Computed values

RbScGeCl6 [P312, #149] by GAM (remark: without LO-TO splitting) => highest zone-center phonon 279 cm⁻¹
Rb2CaMgAs2 [P-4m2, #115], using the Rb2CaMgSb2 cell parameters by SOGGA (remark: without LO-TO splitting) => highest zone-center phonon 218 cm⁻¹
Ca2Co3Au [R-3m, #166] by PBEsol (remark: without LO-TO splitting) => highest zone-center phonon 242 cm⁻¹
SrCdSn [P63mc, #186] by PBEsol (remark: without LO-TO splitting) => highest zone-center phonon 150 cm⁻¹
Cd2Be2S3Se [Amm2, #38], under an applied pressure of 2.5 GPa by PBEsol (remark: without LO-TO splitting) => highest zone-center phonon 553 cm⁻¹
Mn3NP [Cmcm, #63] by PBEsol (remark: without LO-TO splitting) => highest zone-center phonon 713 cm⁻¹
K3Ag3Bi2 [R-3m] by PBEsol (remark: without LO-TO splitting) => highest zone-center phonon 179 cm⁻¹
V2W [I4/mmm, #139] by MACE-MPA-0 (machine-learned potential) (remark: without LO-TO splitting) => highest zone-center phonon 277 cm⁻¹
RbVBP2O8(OH) [P21/c, #14] by r2SCAN+U (remark: without LO-TO splitting) => highest zone-center phonon 3770 cm⁻¹
Ti3Nb3Si4 [Amm2] by PBEsol (remark: without LO-TO splitting) => highest zone-center phonon 476 cm⁻¹
ordered Ba0.5Sr1.5Si [Pmc21, #26] by r2SCAN (remark: without LO-TO splitting) => highest zone-center phonon 230 cm⁻¹
Sc2Co3Al [R-3m, #166] by PET-OMat-S (machine-learned potential) (remark: without LO-TO splitting) => highest zone-center phonon 430 cm⁻¹
rock-salt LaS by BLYP (remark: without LO-TO splitting) => highest zone-center phonon 232 cm⁻¹
InGa4PAs4 [R3m, #160], under biaxial strain of +1.5% in the (0001) plane, other dimensions fixed by PBEsol (remark: without LO-TO splitting) => highest zone-center phonon 344 cm⁻¹
TaTiMo10 [P-1, #2] by EAM (force field) (remark: without LO-TO splitting) => highest zone-center phonon 296 cm⁻¹
ZnIn2GeO6 [P-3m1, #164], using the ZnGa2GeO6 cell parameters by rVV10 (remark: without LO-TO splitting) => highest zone-center phonon 694 cm⁻¹